{"formula": "C₁₃H₇CdNO₅", "sg": "P-1, No. 2", "xc": "r²SCAN+rVV10", "cell volume [Å³]": 537.3, "number of atoms in the cell": 54, "volume per atom [Å³]": 9.950}
{"formula": "CdPb2S3", "sg": "Immm", "xc": "r2SCAN", "cell volume V (Z = 2) [Å³]": 294.3}
{"formula": "W₄MoAl", "sg": "P4/mmm, No. 123", "xc": "r2SCAN", "volume of the conventional unit cell (6 atoms) [Å³]": 93.82}
{"formula": "Ni2MnIn", "sg": "Fm-3m", "xc": "vdW-DF2", "volume of the unit cell (Z = 4) [Å³]": 241.0, "volume per atom [Å³]": 15.06}
{"formula": "Li2HgSiS2Se2", "sg": "Fmm2", "xc": "r2SCAN", "conventional cell volume (32 atoms) [Å³]": 712.4}
{"formula": "ScCd2NbO6", "sg": "P4/mmm", "xc": "PBEsol", "volume of the conventional unit cell [Å³]": 126.9, "number of atoms in the cell": 10}
{"formula": "WReS₂TeSe", "sg": "Pm, No. 6", "xc": "PBE+D3(BJ)", "unit cell volume (12 atoms) [Å³]": 233.2}
{"formula": "Ca₂RuTaO₆", "sg": "C2/m, No. 12", "xc": "r2SCAN", "unit cell volume (20 atoms) [Å³]": 238.8, "volume per atom [Å³]": 11.94}